Within r²SCAN, Sr₂Pd₄CuAs₃ (space group P4̄m2) is found to have an energy above the convex hull of 46 meV per atom, a cohesive energy of the solid of 4.00 eV/atom, a DOS at the Fermi level of 0.48 per eV per atom, a band-structure Sommerfeld coefficient γ_band of 11.2 mJ/(mol K²) and a ρ_calc of 7.61 g/cc.

Within r²SCAN, MgGa2SiN4 (space group I-42m) is found to have a min. optical phonon freq. at Γ (imag. as negative) of 213.0 cm^-1, a mean linear thermal expansivity at 300 K of 3.408 ×10⁻⁶ K⁻¹, a Grüneisen constant γ at 300 K of 0.809, a heat capacity Cp at 300 K of 130.40 J/(mol K) and an entropy at 298.15 K of 106.48 J/(mol K).

TiNbCoSi₂ (space group I4̄m2) (at 2.5 GPa) was studied in PBEsol+DMFT, where its electronic specific-heat coefficient γ equals 35.605 mJ/(mol K²).

tetragonal perovskite KMnF₃ (space group I4/mcm) was studied in r2SCAN+U, where its vib. entropy (50 K) equals 16.0 J/(mol K), its vib. entropy (100 K) equals 52.0 J/(mol K), its vib. entropy (200 K) equals 112.5 J/(mol K), its vib. entropy (298 K) equals 155.5 J/(mol K), its vib. entropy (600 K) equals 238.0 J/(mol K) and its vib. entropy (1000 K) equals 300.5 J/(mol K). In experiments on KMnF3 (cubic, Pm-3m), the standard entropy is 38.02 cal/(mol K) (298.15 K, S-S0, from heat capacity measured at 80-300 K).

MoMn₂AlB₄ (space group Pmmm) was studied in PBEsol+DMFT, where its electronic specific-heat coefficient γ equals 54.656 mJ/(mol K²).

Within r2SCAN+rVV10, InGe2Te3 (space group Immm) is found to have an energy above the convex hull of 91 meV per atom, a cohesive energy of the solid of 3.18 eV/atom, a DOS at the Fermi level of 0.35 per eV per atom, a band-structure Sommerfeld coefficient γ_band of 4.92 mJ/(mol K²), a ρ_calc of 6.51 g/cc and a formation energy per atom including spin-orbit coupling of -0.124 eV/atom.

Within PBEsol+DMFT, HfV₂N (space group P4/nmm) (on the lattice of HfTa2N) is found to have an electronic specific-heat coefficient γ of 31.632 mJ/(mol K²).

HfTiZnGa (space group I4̄m2) was studied in PBEsol+DMFT, where its electronic specific-heat coefficient γ equals 9.188 mJ/(mol K²).

Within r²SCAN, Ti₂Ta₂Mo₃ (space group C2/m) is found to have an energy above the convex hull of 28 meV per atom, a cohesive energy of the solid of 6.15 eV/atom, a DOS at the Fermi level of 1.05 per eV per atom, a band-structure Sommerfeld coefficient γ_band of 17.36 mJ/(mol K²), a ρ_calc of 10.74 g/cc and a formation energy per atom including spin-orbit coupling of -0.129 eV/atom.

Fr5Pt3N3 (space group P-62m) was studied in r2SCAN+rVV10, where its energy above the convex hull equals 0.0 meV per atom, its DOS at the Fermi level equals 0.31 per eV per atom, its band-structure Sommerfeld coefficient γ_band equals 8.1 mJ/(mol K²), its ρ_calc equals 8.59 g/cc and its formation energy per atom including spin-orbit coupling equals -0.206 eV/atom.

CuMg₂(PO₄)₂ (space group P1̄) was studied in r²SCAN, where its vib. entropy (50 K) equals 8 J/(mol K), its vib. entropy (100 K) equals 40 J/(mol K), its vib. entropy (200 K) equals 120 J/(mol K), its vib. entropy (298 K) equals 194 J/(mol K), its vib. entropy (600 K) equals 368 J/(mol K) and its vib. entropy (1000 K) equals 519 J/(mol K).

Within r²SCAN, Eu₂NiH₆ (space group I4/mmm) is found to have an energy above the convex hull of 0.0 meV per atom, a cohesive energy of the solid of 3.14 eV/atom, a DOS at the Fermi level of 0.56 per eV per atom, a band-structure Sommerfeld coefficient γ_band of 11.88 mJ/(mol K²) and a ρ_calc of 6.84 g/cc.